First-principles data

At the r2SCAN meta-GGA level, PtIn$_{2}$ with 1 of 7 Pt atoms replaced by Ag and 7 of 14 In atoms by Bi (remark: it fails the test of stability) shows a ΔV/V on formation from the elements of -6.36 %, a formation energy relative to the pure elements of -0.3227 eV/atom and a formation energy relative to competing phases of 0.0799 eV/atom.

At the PBEsol+DMFT level, monoclinic GeCu$_{3}$O$_{4}$ in Pc, monoclinic shows a coefficient of the T-linear term in the electronic heat capacity of 24.408 mJ/(mol K²).

According to r2SCAN+rVV10, monoclinic barium bismuth arsenide Ba$_{4}$Bi$_{5}$As$_{2}$ in P2/m, monoclinic has a convex hull distance ΔE$_{hull}$ of 40 meV per atom, an E$_{coh}$ of 3.43 eV atom⁻¹, a DOS at E$_{F}$ of 0.38 per eV per atom, a bare electronic specific heat coefficient γ of 9.7 mJ/(mol K²), a mass density of 7.48 g/cm3 and a formation energy per atom including spin-orbit coupling of -0.922 eV atom⁻¹.

At the PBEsol+DMFT level, orthorhombic titanium silicide TiSi$_{2}$ in Cmmm, orthorhombic shows a coefficient of the T-linear term in the electronic heat capacity of 2.253 mJ/(mol K²). When TiSi2 (face-centred orthorhombic, Fddd) is measured, the Sommerfeld coefficient is 3.36 mJ/(mol K²) (single crystal, low-temperature heat capacity).

At the r2SCAN meta-GGA level, orthorhombic lead oxide PbO$_{2}$ in Pnma, orthorhombic shows a phonon contribution to the entropy (T = 50 K) of 7.5 J/(mol K), a phonon contribution to the entropy (T = 100 K) of 21.0 J/(mol K), a phonon contribution to the entropy (T = 200 K) of 48.0 J/(mol K), a phonon contribution to the entropy (T = 298 K) of 70.2 J/(mol K), a phonon contribution to the entropy (T = 600 K) of 117.0 J/(mol K) and a phonon contribution to the entropy (T = 1000 K) of 153.9 J/(mol K). In experiments on PbO2 (P42/mnm), the standard entropy is 69 J/(mol K) (298 K).

At the r2SCAN meta-GGA level, monoclinic La$_{2}$Fe$_{3}$Al$_{9}$ intermetallic in C2/c, monoclinic shows a convex hull distance ΔE$_{hull}$ of 94 meV per atom, an E$_{coh}$ of 4.16 eV atom⁻¹, a DOS at E$_{F}$ of 0.48 per eV per atom, a bare electronic specific heat coefficient γ of 15.8 mJ/(mol K²) and a mass density of 4.67 g/cm3.

At the PBEsol+DMFT level, WMoIr2Co4 in #38 (+0.5% biaxial strain in the (001) plane) shows a coefficient of the T-linear term in the electronic heat capacity of 28.808 mJ/(mol K²).

According to DFT (PBEsol), rhombohedral Mg$_{4}$Se$_{7}$O in R3, rhombohedral has an average linear CTE at 300 K of 12.54 ppm/K, a Gruneisen gamma at 300 K of 1.107, a constant-pressure heat capacity at 300 K of 278.9 J/(mol K) and a third-law entropy at 298.15 K of 398.2 J/(mol K).

At the r2SCAN meta-GGA level, ZnScInS4 in Imma shows a C$_{V}$ at 50 K of 38.5 J/(mol K), a C$_{V}$ at 100 K of 91.7 J/(mol K), a C$_{V}$ at 200 K of 142.8 J/(mol K), a C$_{V}$ at 298 K of 158.9 J/(mol K), a C$_{V}$ at 600 K of 170.8 J/(mol K) and a C$_{V}$ at 1000 K of 172.9 J/(mol K).

According to r2SCAN meta-GGA, rhombohedral Y$_{8}$AsP$_{4}$S$_{3}$ in R$\bar{3}$m, rhombohedral has a convex hull distance ΔE$_{hull}$ of 2 meV per atom, an E$_{coh}$ of 5.72 eV atom⁻¹, a DOS at E$_{F}$ of 0.28 per eV per atom, a bare electronic specific heat coefficient γ of 10.6 mJ/(mol K²) and a mass density of 4.64 g/cm3.

According to a learned potential, harmonic, at constant volume, on a structure that the potential relaxed and DFT didn't, rhombohedral titanium beryllium carbide Ti$_{2}$Be$_{2}$C$_{3}$ in R$\bar{3}$m, rhombohedral has a constant-volume heat capacity C$_{V}$ at 298 K (MLIP, harmonic approximation) of 105.0 J/(mol K).

According to r2SCAN meta-GGA, amorphous NiWB (atomic ratio Ni:W:B = 50:22:28) (remark: a learned potential made the glass) has an electronic density of states at the Fermi energy of 0.58 per eV per atom and a bare Sommerfeld coefficient of 1.7 ×10⁻⁴ k_B/K per atom.

At the r2SCAN, quasi-harmonic to first order, at constant pressure, with the electrons' part, if any level, cubic cobalt vanadium antimonide Co$_{2}$VSb in Fm$\bar{3}$m, cubic shows a C$_{p}$(300 K) from r2SCAN of 96.0 J/(mol K).

At the r2SCAN meta-GGA level, hexagonal NbNiGa intermetallic in P$\bar{6}$m2, hexagonal shows a convex hull distance ΔE$_{hull}$ of 83 meV per atom, an E$_{coh}$ of 5.00 eV atom⁻¹, a DOS at E$_{F}$ of 0.51 per eV per atom, a bare electronic specific heat coefficient γ of 3.60 mJ/(mol K²) and a mass density of 8.60 g/cm3.

According to r2SCAN meta-GGA, monoclinic yttrium chromium oxide Y$_{2}$CrO$_{6}$ in C2/c, monoclinic has a phonon contribution to the entropy (T = 50 K) of 12.6 J/(mol K), a phonon contribution to the entropy (T = 100 K) of 47.7 J/(mol K), a phonon contribution to the entropy (T = 200 K) of 123.3 J/(mol K), a phonon contribution to the entropy (T = 298 K) of 184.5 J/(mol K), a phonon contribution to the entropy (T = 600 K) of 317.7 J/(mol K) and a phonon contribution to the entropy (T = 1000 K) of 425.7 J/(mol K).

According to PBEsol+DMFT, tetragonal YNi$_{4}$Sn$_{6}$ intermetallic in I$\bar{4}$2m, tetragonal has a coefficient of the T-linear term in the electronic heat capacity of 15.60 mJ/(mol K²).